Computed values

Calculations on TlBa2AcO5 (thallium barium actinium oxide) [Cmc2_1, no. 36] with HSE06 hybrid DFT yield a theoretical minimum direct energy gap of 2.64 eV, a theoretical E_g (with SOC) of 2.13 eV and a theoretical SOC-corrected minimum direct gap of 2.59 eV.
Calculations on AlSb/Al0.125Ga0.875Sb on Al0.125Ga0.875Sb(110) with HSE06 with spin–orbit coupling yield a conduction band offset E_c(Al0.125Ga0.875Sb) − E_c(AlSb) of -0.367 eV, a valence band offset E_v(AlSb) − E_v(Al0.125Ga0.875Sb) of -0.371 eV, a theoretical band gap E_g of AlSb of 1.449 eV and a theoretical band gap E_g of Al0.125Ga0.875Sb of 0.711 eV.
Calculations on Mg3Hf3NiPd5 [Cmm2] with SevenNet-l3i5 (machine-learned potential) yield a G_VRH of 21.03 GPa, a Young's modulus E in the Hill approximation of 58.14 GPa, a highest zone-center phonon frequency of the computed cell of 214.2 cm^-1, a mixing energy relative to MgHfPd2 and MgHfNi2 in the P4/mmm structure of -11.49 meV atom⁻¹, a Poisson's ratio (Hill) of 0.382 and a v_L (polycrystal) of 3.438 km s⁻¹.
With r2SCAN+U, we obtain for NiMnPtO5 [P-1] a cell volume per atom of 10.2 Å^3/atom.